Simulation summary

According to DFT-r2SCAN, AgAs2O6 (C2/m) has a cell volume (18 atoms) of 198.0 Å³.

At the DFT-r2SCAN level, Nb2MgSr3O9 (P-3m1, no. 164) shows a cell volume (15 atoms) of 192.7 Å³ and a volume per atom of 12.85 Å³.